Computed values

Crystal; Space group; Method; States at the Fermi level [per eV per atom]
TiPd14Cu; P4/mmm, #123; r²SCAN; 1.03
BaPdAs2; Cmcm, #63; r²SCAN; 0.30